- Ca6Mg3Al (space group P21/m): r2SCAN meta-GGA unit cell volume 638.2 Å³, number of formula units Z 2
- Ba2CN2Cl2 (space group C2/m): r2SCAN meta-GGA unit cell volume (Z = 2) 348.1 Å³, volume per atom 24.86 Å³
- ordered Mg0.25Zn0.75O (space group Cm): PET-OMAD-S (machine-learned potential) unit cell volume 378.8 Å³, number of atoms in the cell 32, volume per atom 11.84 Å³
- In5NP3As (space group Imm2): GFN1-xTB (tight binding) unit cell volume (Z = 2) 494.4 Å³
- strontium palladium arsenide Sr2Pd4As3 (space group I-4m2): mBEEF unit cell volume (Z = 2) 370.8 Å³, volume per atom 20.60 Å³
- cesium vanadium iodide CsVI3 (space group P63/mmc): DFT (PBEsol) (remark: not the ground state) unit cell volume (Z = 2) 374.5 Å³, volume per atom 37.45 Å³
- Nb6PdPt intermetallic (space group Pm-3): DFT-LDA unit cell volume 132.2 Å³, number of formula units Z 1, volume per atom 16.53 Å³
- Mg4Zr4Pd7Pt intermetallic (space group Cm): SevenNet-l3i5 (machine-learned potential) unit cell volume 585.6 Å³, number of atoms in the cell 32
- Ni9ZnSn2 (space group P4/mmm): SevenNet-0 (machine-learned potential) unit cell volume (12 atoms) 149.2 Å³
- cerium beryllium sulfide Ce2BeS4 (space group P21/m): r2SCAN meta-GGA unit cell volume (14 atoms) 301.8 Å³
- silver copper selenide Ag3CuSe3 (space group C2/m): r2SCAN meta-GGA unit cell volume 581.0 Å³, number of formula units Z 4
- CrOCl2 (space group Immm): r²SCAN+U+rVV10 unit cell volume (8 atoms) 142.0 Å³
- zinc indium aluminum oxide Zn2InAl3O8 (space group R-3m): MACE-MPA-0 (machine-learned potential) unit cell volume (hexagonal axes) 447.5 Å³, number of atoms in the cell 42
- ytterbium dialuminide (space group Fd-3m): vdW-DF2 unit cell volume 504.5 Å³, number of atoms in the cell 24
- B1 aluminium arsenide: PET-MAD-S 1.6 (machine-learned potential) unit cell volume (Z = 4) 146.5 Å³
- calcium squarate (space group I41/amd): r2SCAN meta-GGA unit cell volume (Z = 4) 486.0 Å³, volume per atom 13.50 Å³